Calculated properties

crystal & symmetry & theory & result \\
\hline
Cu4Ge2Se5S & P1 & r2SCAN+D3(BJ)-ATM & volume of the conventional unit cell 248.3 Å³; number of formula units Z 1 \\
Bi$_{4}$TeSe$_{5}$ & Cm, #8 & GFN1-xTB (tight binding) & volume of the unit cell 529.7 Å³; number of formula units Z 2 \\
Rb$_{3}$LaHo$_{2}$Se$_{6}$ & C2/m, #12 & r2SCAN+rVV10 & unit cell volume 744.2 Å³; number of formula units Z 2 \\
NaAgFeBr$_{4}$ & P2/m, #10 & DFT-HSE06 & cell volume V (Z = 1) 198.4 Å³ \\
erbium chloride & C2/m, #12 & DFT-PBEsol & unit cell volume (16 atoms) 509.3 Å³ \\
InAl$_{6}$P$_{2}$As$_{5}$ & Imm2, #44 & PET-OMAD-S (machine-learned potential) & cell volume V (Z = 2) 639.7 Å³ \\
Sc$_{2}$BiAlO$_{6}$ & R3, #146 & SevenNet-0 (machine-learned potential) & unit cell volume (hexagonal axes) 364.3 Å³; number of atoms in the cell 30 \\
Pd$_{2}$AgCu$_{3}$ & P4/mmm, #123 & r2SCAN+D3(BJ) & unit-cell volume 79.69 Å³; number of atoms in the cell 6 \\
chalcopyrite ZnGeSb$_{2}$ & - & HSEsol & unit cell volume (16 atoms) 443.5 Å³ \\
cubic CaVO3 & Pm-3m & DFT-r2SCAN & volume of the conventional unit cell 54.26 Å³; number of formula units Z 1 \\
Sc$_{3}$Se$_{3}$S & I4$_{1}$32, #214 & r2SCAN+rVV10 & unit cell volume 1215 Å³; number of formula units Z 8 \\
GeTaSi$_{2}$C$_{3}$Sn & Cm, #8 & DFT-PBEsol & cell volume V 242.0 Å³; number of atoms in the cell 16 \\